At the r2SCAN+SOC level, Sc2Ni12P7 [P-6] shows a density of states within about 0.4 eV of the Fermi energy of 0.509 states/eV per atom.
According to BEEF-vdW, Zr4SnC2Se [P-6m2] (remark: doubtful) has a density of states within about 0.4 eV of the Fermi energy of 0.305 states/eV per atom.
According to hybrid DFT (HSE06), Pt4Ag2Se7S [P1] (mid pair) has a density of states within about 0.4 eV of the Fermi energy of 0.422 states/eV per atom.
At the vdW-DF-cx level, intermetallic Sr2MgIn7 [P-4m2] shows a density of states within about 0.4 eV of the Fermi energy of 0.301 states/eV per atom.
According to MS1, the silver aluminum phosphide Ag8Al2P [C2/m] has a density of states within about 0.4 eV of the Fermi energy of 0.305 states/eV per atom.
According to DFT (LDA), intermetallic Ti5Mo3 [Pmm2] has a density of states within about 0.4 eV of the Fermi energy of 1.468 states/eV per atom.
According to HSEsol, intermetallic Ag7Cu2 [R-3] (remark: doubtful) has a density of states within about 0.4 eV of the Fermi energy of 0.193 states/eV per atom.
According to DFT (PBEsol), intermetallic Fe2Sn [P-3m1] (spin polarisation off) has a density of states within about 0.4 eV of the Fermi energy of 1.947 states/eV per atom and an energy difference E − E(FM start) of 292.0 meV per Fe atom.
At the r2SCAN+D3(BJ) level, a neutral interstitial C atom in intermetallic Ti2ZnAl [P4/mmm] (32-atom simulation cell) (remark: doubtful: the average over energy may be far from the value at the Fermi level itself, and can even change the other way) shows a density of states within about 0.4 eV of the Fermi energy of 0.786 states/eV per atom.
At the DFT (r2SCAN) level, neutral Al on the Cu site in intermetallic CuAl4 [I4/mmm] (25-atom simulation cell) (remark: doubtful: the k-mesh, or the interpolation on it, may be too coarse) shows a density of states within about 0.4 eV of the Fermi energy of 0.315 states/eV per atom.
At the DFT (LDA) level, a neutral Ti vacancy (site 1 of 2) in zirconium titanium selenide ZrTi4Se10 [P-3m1] (45-atom simulation cell) shows a density of states within about 0.4 eV of the Fermi energy of 0.447 states/eV per atom.
According to DFT (PBEsol), Fe3Pt2PdNi6 [Pmm2] has a density of states within about 0.4 eV of the Fermi energy of 0.939 states/eV per atom, a spin polarization near E_F of -56.86 % and a largest atomic spin magnetic moment of 3.016 μ_B.
According to TPSS, intermetallic TaNb2 [Fd-3m] has a density of states within about 0.4 eV of the Fermi energy of 0.933 states/eV per atom.
At the DFT (LDA) level, intermetallic Ta4FeCo [I422] shows a density of states within about 0.4 eV of the Fermi energy of 1.054 states/eV per atom.
According to DFT (r2SCAN), Ta substituting for Mo (8-fold site) in intermetallic Nb4Mo3Ru7 [P2/m] (site fraction 1/6) has a density of states within about 0.4 eV of the Fermi energy of 0.615 states/eV per atom.
According to r2SCAN+SOC, intermetallic YIn7 [Fm-3m] has a density of states within about 0.4 eV of the Fermi energy of 0.462 states/eV per atom.
At the DFT (r2SCAN) level, Mn substituting for Cu in Mg4La2PtCu [Amm2] (1 in 4) shows a density of states within about 0.4 eV of the Fermi energy of 0.576 states/eV per atom.
According to hybrid DFT (HSE06), Br substituting for Te in AgInSeTe [R3m] (1 in 7) has a density of states within about 0.4 eV of the Fermi energy of 0.165 states/eV per atom.
According to HSEsol, a neutral Hf-on-Co antisite in Hf5Co2Au [I4/mcm] (32-atom cell) has a density of states within about 0.4 eV of the Fermi energy of 0.643 states/eV per atom.
At the hybrid DFT (HSE06) level, Si8C7Ge [Pmm2] shows a density of states within about 0.4 eV of the Fermi energy of 0.055 states/eV per atom.
At the DFT (PBEsol) level, a neutral S vacancy (site 2 of 3) in Ag3GeS4 [Pmn21] (32-atom simulation cell) shows a density of states within about 0.4 eV of the Fermi energy of 0.464 states/eV per atom.
According to DFT (PBEsol), Mg substituting for Ag in intermetallic AuAg2Sn [P4/mmm] (site fraction 1/16) has a density of states within about 0.4 eV of the Fermi energy of 0.303 states/eV per atom.
At the BEEF-vdW level, a neutral Si vacancy in YbRu2Si2 [I4/mmm] (25-atom cell) shows a density of states within about 0.4 eV of the Fermi energy of 0.595 states/eV per atom.
According to DFT (PBEsol), intermetallic Zr6MoAg [C2/m] has a density of states within about 0.4 eV of the Fermi energy of 1.051 states/eV per atom.